First-principles data

According to PBEsol, Co1 Cu1 Fe3 (P2/m) has a volume of the unit cell of 109.5 Å³, a number of formula units Z of 2 and a volume per atom of 10.95 Å³.

At the MACE-MPA-0 (machine-learned potential) level, Al3PAs2 (P3m1) shows a volume of the unit cell (6 atoms) of 134.5 Å³ and a volume per atom of 22.42 Å³.

At the HSE06 level, N3 Zr4 (R-3m) shows a volume of the unit cell (hexagonal axes, 21 atoms) of 287.4 Å³ and a volume per atom of 13.68 Å³.

According to optB88-vdW, iridarsenite (IrAs2) (P21/c) has a volume of the unit cell (12 atoms) of 217.8 Å³ and a volume per atom of 18.15 Å³.

At the HSE06+D3(BJ) level, H1 S2 Sb1 (R3m) shows a volume of the unit cell (hexagonal axes, 12 atoms) of 179.6 Å³.

According to PET-MAD-S 1.6 (machine-learned potential), In3 Sc3 Se8 Sn1 (R-3m) has a volume of the unit cell (hexagonal axes) of 1218 Å³ and a number of atoms in the cell of 45.

At the r2SCAN+U+rVV10 level, Mn1 O5 Rh1 Se1 (P-1) shows a volume of the unit cell (Z = 2) of 198.7 Å³.

At the Stillinger-Weber (force field) level, Cd3 Hg2 Se6 Zn1 (P1) shows a volume of the unit cell (12 atoms) of 323.5 Å³.

According to r2SCAN+U+rVV10, inverse trirutile Cr2WO6 has a volume of the unit cell of 185.8 Å³ and a number of atoms in the cell of 18.

At the PET-OMat-S (machine-learned potential) level, Cr1 F6 Sr1 (P312) shows a volume of the unit cell of 131.0 Å³, a number of formula units Z of 1 and a volume per atom of 16.37 Å³.

At the r2SCAN+rVV10 level, Cl2 O3 Pd4 (I-4m2) shows a volume of the unit cell (Z = 2) of 274.7 Å³.

According to PBEsol, Au1 Cu1 In8 (C222) has a volume of the unit cell (Z = 2) of 474.6 Å³ and a volume per atom of 23.73 Å³.